According to DFT-r2SCAN, the (110) surface of Pd2MnIn (Fm-3m) (ending in Pd2MnIn over Pd2MnIn) has a surface energy of 1.20 J/m².

At the DFT-HSE06 level, RuCuAl2 (P4/mmm) shows a theoretical band gap of 0.00 eV.

At the DFT-r2SCAN level, ZrCu4Ag (F-43m) shows a colour CIELAB (L*) of 81, a colour CIELAB (a*) of 2, a colour CIELAB (b*) of 6 and a colour CIELAB (C*) of 6.

At the PET-OMat-S (machine-learned potential) level, Ti3NbRu4 (P4/mmm) shows a lowest optical phonon at the zone centre (negative if imaginary) of 80.68 cm⁻¹.